* Mg2Ir2Al [I4/mmm], (001) surface, sites: 2: the study of adsorption in the RPA (on RPBE's orbitals and structures) RPA energy of atop CO relative to its most stable non-atop site -0.14 eV